Computed values

DFT-r2SCAN predicts that Ca2Ta2O7 in C2/m has an energy above the convex hull of 58 meV per atom, a cohesion energy of 6.90 eV atom⁻¹, a volumetric mass density of 5.22 g cm⁻³ and a ΔEf with SOC of -3.268 eV atom⁻¹.

r2SCAN+U predicts that Mg2NiWO6 in R3 has an E_form of -2.37 eV atom⁻¹.

DFT-HSE06 predicts that a substitutional W impurity at the Si site (W_Si) in β-silicon carbide has a no-phonon line energy for electron trapping by the defect in charge state +2 of 1.12 eV, a Franck–Condon relaxation energy on electron trapping by the +2 charge state of 0.35 eV, an average phonon energy ⟨ħω⟩ for electron trapping at a defect of charge +2 of 102 meV, a lower limit of the Huang-Rhys parameter for electron capture at q = +2 of 3.4, a classical barrier for nonradiative electron capture in the +2 charge state of 0.43 eV and a vertical emission energy for radiative electron capture by the +2 state of 0.77 eV.

DFT-r2SCAN gives LaYO3 in P-6m2 a lattice parameter a of 6.154 Å, a cell parameter along the c axis of 3.148 Å, a volumetric mass density of 4.436 g cm⁻³ and an average nearest-neighbor distance of 2.338 Å.

r2SCAN+rVV10 gives patronite VS4 in C2/c (at 600 K) a third- to second-order force ratio F3/F2 in percent at classical thermal displacements of 24, a four-phonon scattering as a percentage of all scattering of heat-carrying phonons of 16 and a 100 × κC/(κP + κC) of 8.

r2SCAN+rVV10 with HSE06 band edges gives a Sc₂O₃ (110)/BaO (100) junction a valence band step from BaO to Sc₂O₃ of -0.88 eV and a conduction band step from BaO to Sc₂O₃ of 1.58 eV.

r2SCAN+rVV10 shifted to the HSE06 gap gives C17H11N3 in P-1 a long-wavelength limit of the optical refractive index n∞ of 1.91, a high-frequency dielectric constant of 3.65, a n(589 nm) of 2.00, a long-wavelength refractive-index anisotropy of 0.468, a Δn at 589 nm of 0.567 and an Abbe number Vd of 11.

r2SCAN shifted to the HSE06 gap predicts that NaOsAsO₆ in C2, monoclinic has a computed optical absorption onset relative to Eg of 0.04 eV, a photon energy at which the direct absorption coefficient reaches 10 μm⁻¹ of 1.93 eV, an absorption coefficient at 589 nm from direct transitions of 38 per μm and an ideal solar conversion efficiency of a 0.5 micron thick PV cell without phonon-assisted absorption of 23.8 %.

r2SCAN+U with independent particles and r2SCAN+U's gap predicts that potassium tetrachromate (K₂Cr₄O₁₃) in Pc, monoclinic has a spread of the absorption onset energy E_onset between polarisations of 0.18 eV, an independent-particle electronic dielectric constant of 4.50, an optical absorption coefficient α at 589 nm of 0.00 per μm and a theoretical maximum solar cell efficiency for a film 50 nm thick of 5.8 %.

revTPSS predicts that GeAsSe in Pnna (+4.5% uniaxial strain along [100]) has a computed band gap Eg of 1.44 eV.

PET-MAD-S 1.6 (machine-learned potential) gives RuPt₅ in C2/m, monoclinic a bulk elastic modulus of 226 GPa.

r2SCAN+rVV10 predicts that KHf₄Cu₂Si₄P₂Se₂F in I4/mmm, tetragonal has a volumetric mass density of 7.22 g cm⁻³, an energy above the convex hull of competing phases of 82 meV per atom, a cohesion energy of 5.41 eV atom⁻¹ and a density of states at the Fermi energy of 0.15 per eV per atom.

DFT-r2SCAN gives Ca₂YbNbO₆ in Pc, monoclinic a magnitude of ms(Yb) with SOC of 0.85 μB and a net spin magnetic moment including spin–orbit interaction of 0.92 μB per formula unit.

r2SCAN with spin–orbit coupling predicts that holes in Ti₃SnO₈ in P2, monoclinic has a S (900 K, doping 1e+18 cm⁻³) of 875 uV/K, a S (900 K, doping 1e+19 cm⁻³) of 677 uV/K, a S (900 K, doping 1e+20 cm⁻³) of 479 uV/K and a S (900 K, doping 1e+21 cm⁻³) of 284 uV/K.

rev-vdW-DF2 gives ordered AgIn₀.₅Ga₀.₅Te₂ in I-4, tetragonal (under 8 GPa pressure) a lowest zone-centre optic mode frequency (negative when imaginary) of -36.24 cm-1.

DFT-r2SCAN predicts that Cu₃Ag in C2/m, monoclinic has a ratio of absorption cross-section to particle volume for a small sphere suspended in water at wavelengths of 400 to 700 nm of 31 μm²/μm³ and a ratio of absorption cross-section to particle volume for a small sphere suspended in water at wavelengths of 700 to 1350 nm of 0.86 μm²/μm³.

DFT-r2SCAN predicts that CuAgAuZn₃ in P2₁/m, monoclinic has a Cu 3d partial density of states at the Fermi level per eV per Cu atom of 0.068, an Ag 4d partial density of states at the Fermi level per eV per Ag atom of 0.039, an Au 5d partial density of states at the Fermi level per eV per Au atom of 0.064 and a Zn 3d partial density of states at the Fermi level per eV per Zn atom of 0.006.

DFT-r2SCAN predicts that Mg₆Zn₂Sn in Immm, orthorhombic has a n(Zn 3d) per atom summed over filled states of 10, a band center ε_3d − EF of occupied Zn states of -7.78 eV, a n(Sn 5s) per atom summed over filled states of 1.8, a band center ε_5s − EF of occupied Sn states of -7.71 eV, a n(Sn 5p) per atom summed over filled states of 4.2 and a band center ε_5p − EF of occupied Sn states of -3.02 eV.

r2SCAN+U gives MnAu₂F₈ in P2₁/c, monoclinic an elastic stiffness constant C46 of 0.1 GPa.

r2SCAN+rVV10 gives K2AgAs in Cmcm (at 300 K) an ω at 50% κph accumulation of 39 cm-1 and an ω at 90% κph accumulation of 105 cm-1.

DFT-r2SCAN predicts that SrNiIrZn in R3m has an ε1 at 633 nm of -0.04 and an imaginary dielectric function ε2(633 nm) of 13.

DFT-r2SCAN predicts that Cd6HfO8 in Fm-3m has a hole conductivity effective mass (directional harmonic mean) of 0.863 mₑ.

DFT-HSE06 gives K₂TiSi₃O₉ in R3, rhombohedral a computed direct band gap of 5.38 eV and a bandgap calculated with spin–orbit coupling (SOC) of 5.33 eV.

DFT-r2SCAN predicts that Pd9Cu2Ag in P4/mmm has a worst-axis resistivity scaling figure of merit ρ0 × λ of 8.01 ×10⁻¹⁶ Ω m² and a transport spin polarization of 4 %.

r2SCAN+DMFT at 600 K with a fixed double counting, paramagnetic gives MnAlSi in P4/nmm, tetragonal (double counting: fixed, bands: r2scan, kelvin: 600) a DMFT gap in the paramagnetic phase of 0.0 eV, a max. long-lived local moment mz (DMFT, PM phase) of 1.60 μB and a largest unscreened (instantaneous) local moment along one axis within DMFT of 2.33 μB.

vdW-DF-cx predicts that hcp thulium has a lattice parameter a of 3.503 Å and a cell parameter along the c axis of 5.435 Å. As measured, it has a = 3.54, c = 5.56 Å (hcp, 298 K).

PET-OMat-S (machine-learned potential) gives ordered Ge₀.₇₅Si₀.₂₅ in P3m1, trigonal (+2% equibiaxial strain in (0001), other strain components zero) an E(ε) − E(0) of 9.195 meV per atom and a mean in-plane normal stress in the tension-positive convention of 3.062 GPa.

r2SCAN+rVV10 predicts that PtSeS in C2/m, monoclinic has an elastic stiffness constant C46 of -5.5 GPa.

r2SCAN+rVV10 gives TbPaSe₄ in C2/m, monoclinic an E_form of -1.76 eV atom⁻¹.

DFT-r2SCAN predicts that ordered CaSe₀.₂₅S₀.₇₅ in P2/c, monoclinic has a ΔE(VB1–VB2) of 0.00 eV.

r2SCAN with spin–orbit coupling gives CaBe(PO4)F in P21/c a VB spin splitting of 0.00 meV, a VB spin-splitting coefficient α of 0.00 eV Å, a magnitude of the conduction-band spin splitting of 0.00 meV and a conduction-band spin-splitting coefficient α of 0.00 eV Å.

DFT-r2SCAN gives Ca₂AgGe₃ in Fmmm, orthorhombic a reflectance at 450 nm of 47 %, a reflectance at 550 nm of 47 %, a reflectance at 633 nm of 42 % and a reflectance at 650 nm of 41 %.